Computed values

CrO(PO4) (P4/n) was studied in r²SCAN+U, where its largest atom-resolved magnetic moment equals 0.83 μ_B, its magnetic polarization J equals 0.14 T and its E(lowest non-FM order) − E(FM) equals 1 meV per magnetic atom.
CuPdAs₆ (C2/m, no. 12) was studied in r²SCAN, where its 4d orbital population per Pd atom (occupied states) equals 9.1, its occupied Pd 4d band center relative to the Fermi level equals -4.04 eV, its 3d orbital population per Cu atom (occupied states) equals 9.6, its occupied Cu 3d band center relative to the Fermi level equals -3.48 eV, its 4s orbital population per As atom (occupied states) equals 1.7 and its occupied As 4s band center relative to the Fermi level equals -11.08 eV.
SnTi₄PN₂ (P6̄m2, no. 187) was studied in r²SCAN, where its PDOS(E_F) of titanium 3d orbitals per eV per atom of Ti equals 0.90, its PDOS(E_F) of tin 5s orbitals per eV per atom of Sn equals 0.040, its PDOS(E_F) of tin 5p orbitals per eV per atom of Sn equals 0.20, its PDOS(E_F) of phosphorus 3p orbitals per eV per atom of P equals 0.098 and its PDOS(E_F) of nitrogen 2p orbitals per eV per atom of N equals 0.057.
Within r²SCAN, Mg₂₃Y₆Sb (Fm3̄m, no. 225) is found to have a plasma energy of 2.49 eV, a √⟨v_F²⟩ of 3.00 ×10⁵ m/s and a figure of merit ρ_0λ of 27.4 ×10⁻¹⁶ Ω m².